Calculated properties

r2SCAN meta-GGA predicts that orthorhombic La2PdSi3 (Imm2) has a volume-specific absorption cross-section σ_abs/V of a small sphere in H₂O (400–700 nm) of 15 μm²/μm³ and a volume-specific absorption cross-section σ_abs/V of a small sphere in H₂O (700–1350 nm) of 5.7 μm²/μm³.
r2SCAN meta-GGA predicts that tetragonal VCo9Al2 (P4/mmm) has a volume-specific absorption cross-section σ_abs/V of a small sphere in H₂O (400–700 nm) of 13 μm²/μm³ and a volume-specific absorption cross-section σ_abs/V of a small sphere in H₂O (700–1350 nm) of 3.2 μm²/μm³.
r2SCAN meta-GGA gives rhombohedral RhPt8Ga6 (R-3) a volume-specific absorption cross-section σ_abs/V of a small sphere in H₂O (400–700 nm) of 18 μm²/μm³ and a volume-specific absorption cross-section σ_abs/V of a small sphere in H₂O (700–1350 nm) of 5.4 μm²/μm³.
r2SCAN meta-GGA gives Y2Sc2Ge2C (I4/mmm) a volume-specific absorption cross-section σ_abs/V of a small sphere in H₂O (400–700 nm) of 16 μm²/μm³ and a volume-specific absorption cross-section σ_abs/V of a small sphere in H₂O (700–1350 nm) of 4.3 μm²/μm³.
r2SCAN meta-GGA predicts that tetragonal Mg5AgIn4 (P4/mmm) has a volume-specific absorption cross-section σ_abs/V of a small sphere in H₂O (400–700 nm) of 6.9 μm²/μm³ and a volume-specific absorption cross-section σ_abs/V of a small sphere in H₂O (700–1350 nm) of 1.5 μm²/μm³.
r2SCAN meta-GGA predicts that orthorhombic CaCo2SiC (Cmcm) has a volume-specific absorption cross-section σ_abs/V of a small sphere in H₂O (400–700 nm) of 14 μm²/μm³ and a volume-specific absorption cross-section σ_abs/V of a small sphere in H₂O (700–1350 nm) of 6.3 μm²/μm³.
r2SCAN meta-GGA gives orthorhombic NdNiGa (Pnma) a volume-specific absorption cross-section σ_abs/V of a small sphere in H₂O (400–700 nm) of 15 μm²/μm³ and a volume-specific absorption cross-section σ_abs/V of a small sphere in H₂O (700–1350 nm) of 5.8 μm²/μm³.
r2SCAN meta-GGA gives tetragonal CrIr8 (I4/mmm) a volume-specific absorption cross-section σ_abs/V of a small sphere in H₂O (400–700 nm) of 7.2 μm²/μm³ and a volume-specific absorption cross-section σ_abs/V of a small sphere in H₂O (700–1350 nm) of 2.5 μm²/μm³.
r2SCAN meta-GGA gives YRhGa5 (P4/mmm) a volume-specific absorption cross-section σ_abs/V of a small sphere in H₂O (400–700 nm) of 13 μm²/μm³ and a volume-specific absorption cross-section σ_abs/V of a small sphere in H₂O (700–1350 nm) of 5.2 μm²/μm³.
r2SCAN meta-GGA gives tetragonal CoNiPd (I4mm) a volume-specific absorption cross-section σ_abs/V of a small sphere in H₂O (400–700 nm) of 15 μm²/μm³ and a volume-specific absorption cross-section σ_abs/V of a small sphere in H₂O (700–1350 nm) of 3.0 μm²/μm³.
r2SCAN meta-GGA predicts that rhombohedral Ti3Al4C6 (R-3m) has a volume-specific absorption cross-section σ_abs/V of a small sphere in H₂O (400–700 nm) of 12 μm²/μm³ and a volume-specific absorption cross-section σ_abs/V of a small sphere in H₂O (700–1350 nm) of 7.9 μm²/μm³.
r2SCAN meta-GGA predicts that orthorhombic La2Rh3Ir2B4 (Fmmm) has a volume-specific absorption cross-section σ_abs/V of a small sphere in H₂O (400–700 nm) of 14 μm²/μm³ and a volume-specific absorption cross-section σ_abs/V of a small sphere in H₂O (700–1350 nm) of 4.0 μm²/μm³.
r2SCAN meta-GGA gives orthorhombic Pt2CuZn8 (Immm) a volume-specific absorption cross-section σ_abs/V of a small sphere in H₂O (400–700 nm) of 18 μm²/μm³ and a volume-specific absorption cross-section σ_abs/V of a small sphere in H₂O (700–1350 nm) of 3.2 μm²/μm³.
r2SCAN meta-GGA predicts that hexagonal IrPtZn4Si2 (P-6m2) has a volume-specific absorption cross-section σ_abs/V of a small sphere in H₂O (400–700 nm) of 11 μm²/μm³ and a volume-specific absorption cross-section σ_abs/V of a small sphere in H₂O (700–1350 nm) of 6.1 μm²/μm³.
r2SCAN+rVV10 gives tetragonal AgCuPSe4 (I-4) a volume-specific absorption cross-section σ_abs/V of a small sphere in H₂O (400–700 nm) of 6.2 μm²/μm³ and a volume-specific absorption cross-section σ_abs/V of a small sphere in H₂O (700–1350 nm) of 8.1 μm²/μm³.
r2SCAN meta-GGA predicts that tetragonal Sc5Rh2PdIn2 (P4/mbm) has a volume-specific absorption cross-section σ_abs/V of a small sphere in H₂O (400–700 nm) of 16 μm²/μm³ and a volume-specific absorption cross-section σ_abs/V of a small sphere in H₂O (700–1350 nm) of 5.8 μm²/μm³.
r2SCAN meta-GGA predicts that orthorhombic CaBiMgO4 (Imma) has a volume-specific absorption cross-section σ_abs/V of a small sphere in H₂O (400–700 nm) of 1.1 μm²/μm³ and a volume-specific absorption cross-section σ_abs/V of a small sphere in H₂O (700–1350 nm) of 7.2 μm²/μm³.
r2SCAN meta-GGA predicts that tetragonal Y2Ni4GeSb3 (P-4m2) has a volume-specific absorption cross-section σ_abs/V of a small sphere in H₂O (400–700 nm) of 17 μm²/μm³ and a volume-specific absorption cross-section σ_abs/V of a small sphere in H₂O (700–1350 nm) of 7.4 μm²/μm³.
r2SCAN meta-GGA predicts that hexagonal Sc5Ru3 (P63/mcm) has a volume-specific absorption cross-section σ_abs/V of a small sphere in H₂O (400–700 nm) of 11 μm²/μm³ and a volume-specific absorption cross-section σ_abs/V of a small sphere in H₂O (700–1350 nm) of 4.1 μm²/μm³.
r2SCAN meta-GGA predicts that Ag7Au (Fm-3m) has a volume-specific absorption cross-section σ_abs/V of a small sphere in H₂O (400–700 nm) of 51 μm²/μm³ and a volume-specific absorption cross-section σ_abs/V of a small sphere in H₂O (700–1350 nm) of 0.45 μm²/μm³.
r2SCAN meta-GGA gives tetragonal Nb5GaGe2 (I4/mcm) a volume-specific absorption cross-section σ_abs/V of a small sphere in H₂O (400–700 nm) of 12 μm²/μm³ and a volume-specific absorption cross-section σ_abs/V of a small sphere in H₂O (700–1350 nm) of 4.4 μm²/μm³.
r2SCAN meta-GGA gives tetragonal V4Ga2N (I41/amd) a volume-specific absorption cross-section σ_abs/V of a small sphere in H₂O (400–700 nm) of 14 μm²/μm³ and a volume-specific absorption cross-section σ_abs/V of a small sphere in H₂O (700–1350 nm) of 4.4 μm²/μm³.
r2SCAN meta-GGA gives cubic HfAgAu2 (Fm-3m) a volume-specific absorption cross-section σ_abs/V of a small sphere in H₂O (400–700 nm) of 29 μm²/μm³ and a volume-specific absorption cross-section σ_abs/V of a small sphere in H₂O (700–1350 nm) of 3.3 μm²/μm³.
r2SCAN meta-GGA gives hexagonal BaVSe3 a volume-specific absorption cross-section σ_abs/V of a small sphere in H₂O (400–700 nm) of 9.5 μm²/μm³ and a volume-specific absorption cross-section σ_abs/V of a small sphere in H₂O (700–1350 nm) of 12 μm²/μm³.